{"formula": "GaAuSTe", "sg": "I2_12_12_1, no. 24", "xc": "PET-OMAD-S (machine-learned potential)", "remark": "without LO-TO splitting", "highest-frequency Γ mode without LO–TO splitting [cm⁻¹]": 302}
{"formula": "hexagonal WC", "sg": "P-6m2, no. 187", "case": "[0001], [11-20] shear strain component = +2.25%", "xc": "DFT (r2SCAN)", "remark": "without LO-TO splitting", "highest-frequency Γ mode without LO–TO splitting [cm⁻¹]": 633}
{"formula": "MgCaSe2", "sg": "R3m, no. 160", "xc": "DFT (PBEsol)", "remark": "without LO-TO splitting", "highest-frequency Γ mode without LO–TO splitting [cm⁻¹]": 305}
{"formula": "MgSeO4", "sg": "Pmn2_1, no. 31", "xc": "DFT (r2SCAN)", "remark": "without LO-TO splitting", "highest-frequency Γ mode without LO–TO splitting [cm⁻¹]": 953}